Calculated properties

According to r2SCAN, RuRh₃ (space group Pm3̄m) has a unit-cell volume (Z = 1) of 54.83 Å³.